First-principles data

Formula; Symmetry; System; Theory; Remark; Result
B4Co4N3Y3; I4/mmm; (103) surface plane, half a layer of Y termination above Y and Co; r²SCAN; -; outer atoms move out from slab middle (Y) -0.16 Å
ferric sulphate (Fe2(SO4)3); R-3; (0001) surface plane, Fe termination above 3 O; r2SCAN+U; -; outer atoms move out from slab middle (Fe) -1.55 Å
dilead trioxide (Pb2O3); P2_1/c; (001) surface plane, Pb (out of PbO) termination above O, O (out of PbO), Pb, O, O, Pb, PbO, O, O, PbO and Pb; r²SCAN; -; outer atoms move out from slab middle (Pb) 0.01 Å
InLa2Ni2; Pbam; (010) surface plane, La termination above Ni; r²SCAN; -; outer atoms move out from slab middle (La) -0.11 Å
ferrous tantalate (FeTa2O6); P4_2/mnm; (110) surface plane, 2 O termination above O; r2SCAN+U; -; outer atoms move out from slab middle (O) -0.04 Å
ordered Y3PSe1.5S0.5; C2/m; (11-2) surface plane, Y6P2Se3S termination above Y6P2Se3S; r²SCAN; -; "outer atoms move out from slab middle (Se) 0.15 Å; outer atoms move out from slab middle (P) 0.10 Å; outer atoms move out from slab middle (S) 0.04 Å"
P3Tc2; C2/m; (001) surface plane, TcP termination above P; r²SCAN; -; "outer atoms move out from slab middle (Tc) -0.14 Å; outer atoms move out from slab middle (P) 0.04 Å"
Ba2HfS4; I4/mmm; (001) surface, ending in S over Ba; r2SCAN+rVV10; -; outer atoms move out from slab middle (S) 0.02 Å
beta-tellurium(VI) oxide; -; (01-12) surface plane, half a layer of O termination above O and Te; r²SCAN; -; outer atoms move out from slab middle (O) 0.06 Å
FeGa2O12P3; C2; (10-1) surface plane, O termination above O and GaPO2; r2SCAN+U; -; outer atoms move out from slab middle (O) -0.84 Å
InSe; I4/mmm; (110) surface, ending in InSe over InSe; r²SCAN; -; "outer atoms move out from slab middle (In) -0.20 Å; outer atoms move out from slab middle (Se) 0.03 Å"
CrS4V2; C2/m; (20-1) surface plane, S termination above VS; r²SCAN; -; outer atoms move out from slab middle (S) 0.02 Å
B6BrCs3H12Se4; P6_3mc; (10-10) surface plane, 2 H termination above Se, B, half a layer of H, B2H2 and Se; r²SCAN; -; outer atoms move out from slab middle (H) -0.03 Å
BaSr2ZnO4; Cmcm; (130) surface, ending in half a plane of Zn over Ba; r²SCAN; -; outer atoms move out from slab middle (Zn) -0.34 Å
marcasite-type cobalt diselenide; -; (010) surface plane, Se termination above Co; r²SCAN; -; outer atoms move out from slab middle (Se) 0.06 Å
NbSnTi; Cmcm; (021) surface plane, Sn termination above Nb; r²SCAN; -; outer atoms move out from slab middle (Sn) -0.21 Å
LiNbO2; P63/mmc; (10-11) surface, ending in half a plane of Li over Nb; r²SCAN; -; outer atoms move out from slab middle (Li) -0.40 Å
Al2B2Fe3; P2/m; (10-1) surface plane, Al termination above Fe; r²SCAN; -; outer atoms move out from slab middle (Al) 0.03 Å
Cu2KS4V; Ama2; (010) surface plane, S termination above K; r²SCAN; -; outer atoms move out from slab middle (S) 0.02 Å
Na2O3Ru; C2/c; (111) surface plane, O termination above O and Na3Ru; r²SCAN; -; outer atoms move out from slab middle (O) -0.17 Å
B3V; R-3m; (10-14) surface plane, B termination above V, B and B; r²SCAN; -; outer atoms move out from slab middle (B) -0.12 Å
C9H4FeN2O4; P21/c; (10-2) surface, ending in OH over H; r2SCAN+rVV10; -; "outer atoms move out from slab middle (O) 0.00 Å; outer atoms move out from slab middle (H) -0.03 Å"
Mn2InCr3Se8; R-3m; (0001) surface, ending in half a plane of In over Mn; r²SCAN; -; outer atoms move out from slab middle (In) 0.07 Å
barium zinc oxysulfide (BaZnOS); Cmcm; (100) surface plane, BaZnOS termination above BaZnOS; r²SCAN; -; "outer atoms move out from slab middle (O) -0.36 Å; outer atoms move out from slab middle (Zn) -0.34 Å; outer atoms move out from slab middle (Ba) -0.14 Å; outer atoms move out from slab middle (S) 0.17 Å"
trigonal lutetium(III) hydride; -; (10-10) surface plane, H termination above LuH2; r²SCAN; -; outer atoms move out from slab middle (H) -0.16 Å
strontium calcium orthosilicate (SrCaSiO4); P2_1/m; (10-1) surface plane, Ca termination above O; r²SCAN; -; outer atoms move out from slab middle (Ca) -0.14 Å
Ba3N2OZn; P4/mmm; (100) surface plane, half a layer of Ba2O termination above BaZnN2; r²SCAN; The ionisation energy lies outside the usual range, so it may be wrong; "outer atoms move out from slab middle (Ba) -0.26 Å; outer atoms move out from slab middle (O) -0.62 Å"
α-selenious anhydride; -; (110) surface plane, half a layer of O termination above Se; r2SCAN+rVV10; -; outer atoms move out from slab middle (O) -0.18 Å
Ni3Sn4; R-3m; (10-11) surface plane, Sn termination above Sn and Ni; r²SCAN; -; outer atoms move out from slab middle (Sn) -0.35 Å
SbSc2Se; Pnma; (100) surface plane, Sb (out of SbSe) termination above Sc, Sc, Se (out of SbSe), SbSe, Sc, Sc, Sc, Sc, SbSe and SbSe; r²SCAN; -; outer atoms move out from slab middle (Sb) -0.13 Å
InMg3Pd4; I4/mmm; (114) surface plane, InMg3Pd4 termination above InMg3Pd4; r²SCAN; -; "outer atoms move out from slab middle (Pd) -0.17 Å; outer atoms move out from slab middle (Mg) 0.07 Å; outer atoms move out from slab middle (In) 0.15 Å"
perovskite O3TiY; Pnma; (001) surface plane, 2 O termination above O; r²SCAN; -; outer atoms move out from slab middle (O) -0.21 Å